Calculated properties

With hybrid DFT (HSE06), we obtain for Ca3LaRh4Sn8 in Cm a unit-cell volume of 715.2 Å³ and a number of atoms in the cell of 32.
With DFT (r2SCAN), we obtain for LaPdGa<sub>2</sub> in Cmcm a unit cell volume (16 atoms) of 324.3 Å³.
Calculations on In4NAs3 in R3m with GFN1-xTB (tight binding) yield a unit cell volume (hexagonal axes) of 591.5 Å³, a number of formula units Z of 3 and a volume per atom of 24.64 Å³.
With r2SCAN+rVV10, we obtain for KFeNbTe<sub>3</sub> in P2<sub>1</sub>/m a cell volume V (12 atoms) of 331.4 Å³ and a volume per atom of 27.62 Å³.
With DFT (r2SCAN), we obtain for TiPtSi in P-62m a volume of the conventional unit cell (Z = 3) of 133.5 Å³.
With r2SCAN+rVV10, we obtain for Sr<sub>3</sub>PbSe<sub>4</sub> in Cmmm a volume of the conventional unit cell of 483.0 Å³ and a number of formula units Z of 2.
Calculations on MgCd<sub>4</sub>BeS<sub>3</sub>Te<sub>3</sub> in Cm with WC yield a conventional cell volume of 636.1 Å³ and a number of atoms in the cell of 24.
With MS2, we obtain for spinel HgCr<sub>2</sub>S<sub>4</sub> a unit cell volume of 1089 Å³, a number of formula units Z of 8 and a volume per atom of 19.45 Å³.
Calculations on FeIn<sub>3</sub> in P4<sub>2</sub>/mnm with DFT (r2SCAN) yield a conventional cell volume (Z = 4) of 349.0 Å³.
Calculations on W<sub>2</sub>TiVO<sub>8</sub> in Cmmm with HISS (remark: not the ground state) yield a unit-cell volume of 252.7 Å³ and a number of formula units Z of 2.
With PET-OMat-S (machine-learned potential), we obtain for TiNbNi in Ima2 a cell volume (12 atoms) of 182.7 Å³ and a volume per atom of 15.22 Å³.
With optB88-vdW, we obtain for NaCl-type SrS a unit cell volume of 219.9 Å³ and a number of atoms in the cell of 8.
Calculations on KOsOBr4 in C2/m with r2SCAN+D3(BJ) yield a unit cell volume of 352.9 Å³, a number of atoms in the cell of 14 and a volume per atom of 25.21 Å³.
Calculations on Li<sub>4</sub>Br<sub>3</sub>Cl in Pm with r2SCANh yield a unit cell volume of 190.2 Å³ and a number of atoms in the cell of 8.
Calculations on SO<sub>2</sub> in P4<sub>1</sub>2<sub>1</sub>2 with DFT-PBE (remark: doubtful) yield a unit cell volume (Z = 4) of 288.8 Å³.
Calculations on A15 V<sub>3</sub>Sb with LAK yield a unit-cell volume of 122.7 Å³ and a number of formula units Z of 2.